DFT (r2SCAN) run on Fe4WTi (F-43m) finished: energy above hull = 133 meV/atom, cohesive energy = 5.19 eV/atom, states at Fermi level = 1.12 per eV per atom, unenhanced Sommerfeld coefficient = 15.84 mJ/(mol K²), density = 9.74 g/cm³, formation energy with spin-orbit coupling = 0.027 eV/atom
r2SCAN+rVV10 run on Ba6S5I (C2/m) finished: energy above hull = 7 meV/atom, cohesive energy = 4.82 eV/atom, states at Fermi level = 0.23 per eV per atom, unenhanced Sommerfeld coefficient = 6.5 mJ/(mol K²), density = 4.55 g/cm³, formation energy with spin-orbit coupling = -2.306 eV/atom
r2SCAN+U run on PdFe2Ba3O9 (P-3m1) finished: energy above hull = 74 meV/atom, states at Fermi level = 0.60 per eV per atom, unenhanced Sommerfeld coefficient = 21.3 mJ/(mol K²), density = 6.73 g/cm³
DFT (r2SCAN) run on ScRh2Al (Fm-3m) finished: energy above hull = 0.0 meV/atom, cohesive energy = 5.79 eV/atom, states at Fermi level = 0.12 per eV per atom, unenhanced Sommerfeld coefficient = 1.08 mJ/(mol K²), density = 7.80 g/cm³
DFT (r2SCAN) run on Lu5Si3C (P6_3/mcm) finished: energy above hull = 29 meV/atom, cohesive energy = 5.53 eV/atom, states at Fermi level = 0.59 per eV per atom, unenhanced Sommerfeld coefficient = 12.51 mJ/(mol K²), density = 8.94 g/cm³
DFT (r2SCAN) run on Ni3TiCa2As4 (P-4m2) finished: energy above hull = 62 meV/atom, cohesive energy = 4.24 eV/atom, states at Fermi level = 0.39 per eV per atom, unenhanced Sommerfeld coefficient = 9.2 mJ/(mol K²), density = 5.87 g/cm³
DFT (r2SCAN) run on AcMgZn2In (I-4m2) finished: energy above hull = 0.0 meV/atom, cohesive energy = 2.53 eV/atom, states at Fermi level = 0.48 per eV per atom, unenhanced Sommerfeld coefficient = 5.65 mJ/(mol K²), density = 6.95 g/cm³, formation energy with spin-orbit coupling = -0.417 eV/atom
DFT (r2SCAN) run on InSrN (P4/nmm) finished: energy above hull = 32 meV/atom, cohesive energy = 3.60 eV/atom, states at Fermi level = 0.16 per eV per atom, unenhanced Sommerfeld coefficient = 1.11 mJ/(mol K²), density = 5.75 g/cm³
DFT (r2SCAN) run on U2PaS6 (Immm) finished: energy above hull = 0.0 meV/atom, cohesive energy = 5.77 eV/atom, states at Fermi level = 0.32 per eV per atom, unenhanced Sommerfeld coefficient = 6.84 mJ/(mol K²), density = 7.15 g/cm³, formation energy with spin-orbit coupling = -1.873 eV/atom
DFT (r2SCAN) run on Sc4PdAg (F-43m) finished: energy above hull = 0.0 meV/atom, cohesive energy = 4.28 eV/atom, states at Fermi level = 1.02 per eV per atom, unenhanced Sommerfeld coefficient = 14.40 mJ/(mol K²), density = 5.21 g/cm³
DFT (r2SCAN) run on GaLaN (R-3m) finished: energy above hull = 0.0 meV/atom, cohesive energy = 5.03 eV/atom, states at Fermi level = 0.03 per eV per atom, unenhanced Sommerfeld coefficient = 0.24 mJ/(mol K²), density = 6.39 g/cm³
DFT (r2SCAN) run on Ba2AuZn4Ga3 (P-4m2) finished: energy above hull = 57 meV/atom, cohesive energy = 2.59 eV/atom, states at Fermi level = 0.39 per eV per atom, unenhanced Sommerfeld coefficient = 9.2 mJ/(mol K²), density = 7.07 g/cm³, formation energy with spin-orbit coupling = -0.403 eV/atom
DFT (r2SCAN) run on C14 TaCo2 (P63/mmc) finished: energy above hull = 38 meV/atom, cohesive energy = 5.90 eV/atom, states at Fermi level = 1.11 per eV per atom, unenhanced Sommerfeld coefficient = 7.83 mJ/(mol K²), density = 12.89 g/cm³, formation energy with spin-orbit coupling = -0.104 eV/atom [experiment: TaCo2 (α, MgZn2 type, P63/mmc): density 12.73 g/cm³ (X-ray density, X-ray diffraction)]
DFT (r2SCAN) run on ZrPa2Sr3N6 (C2/m) finished: energy above hull = 34 meV/atom, cohesive energy = 5.94 eV/atom, states at Fermi level = 0.55 per eV per atom, unenhanced Sommerfeld coefficient = 15.5 mJ/(mol K²), density = 7.79 g/cm³, formation energy with spin-orbit coupling = -1.578 eV/atom
DFT (r2SCAN) run on MgZrPdAg (F-43m) finished: energy above hull = 51 meV/atom, cohesive energy = 3.99 eV/atom, states at Fermi level = 0.73 per eV per atom, unenhanced Sommerfeld coefficient = 6.88 mJ/(mol K²), density = 7.56 g/cm³
DFT (r2SCAN) run on PtPd2Ti (P4/mmm) finished: energy above hull = 12 meV/atom, cohesive energy = 5.40 eV/atom, states at Fermi level = 0.22 per eV per atom, unenhanced Sommerfeld coefficient = 2.08 mJ/(mol K²), density = 12.75 g/cm³, formation energy with spin-orbit coupling = -0.754 eV/atom